Computed values

Q: What does the RPA on formation and cohesion (on r²SCAN's orbitals) give for Mo2B2O9 (Pm, no. 6)?
A: The cohesive energy in the random-phase approximation is 5.64 eV/atom and the formation energy from exact exchange plus RPA correlation (EXX+RPA) is -2.11 eV/atom.